First-principles data

Within r2SCAN+rVV10, the 119Sn Mössbauer effect in monoclinic MnSn5Se6 (space group C2/m) is found to have an average Mössbauer isomer shift (IS) referenced to CaSnO3 or SnO2 of 3.72 mm/s.

Within r²SCAN, the 119Sn Mössbauer effect in orthorhombic BaSn4 (space group Cmcm) is found to have an average Mössbauer isomer shift (IS) referenced to CaSnO3 or SnO2 of 2.53 mm/s.

The 119Sn Mössbauer effect in tetragonal ThCu2Sn2 (space group P4/nmm) was studied in r²SCAN, where its average Mössbauer isomer shift (IS) referenced to CaSnO3 or SnO2 equals 1.72 mm/s.